DFT results

YScAl6 (P4/mmm)
functional: anisotropic Eliashberg theory in r2SCAN
anisotropic Eliashberg T_c (r2SCAN): 0.0 K

HoYRu₂B₄ (Amm2)
functional: anisotropic Eliashberg theory in r2SCAN
anisotropic Eliashberg T_c (r2SCAN): 14.2 K

TiAsTe (Immm)
functional: anisotropic Eliashberg theory in r2SCAN
anisotropic Eliashberg T_c (r2SCAN): 0.0 K